Crystal  Space group  Functional  Volume of the conventional unit cell (hexagonal axes) [Å³]  Number of formula units Z
BaCaS2  #166  DFT (r2SCAN)  668.9  6